DFT results

Within PBEsol with spin–orbit coupling, CuInSn (F-43m) is found to have a root-mean-square Fermi velocity of 1.15 ×10⁶ m/s, a logarithmic average phonon frequency ω_log of 11 meV, a coupling-weighted RMS phonon energy of 13 meV, an electron-phonon coupling constant λ times mean square phonon energy of 64 meV², a phonon energy at which the cumulative electron-phonon coupling λ(ω) reaches half its total of 12 meV and an energy of the highest-frequency phonon mode of 22 meV.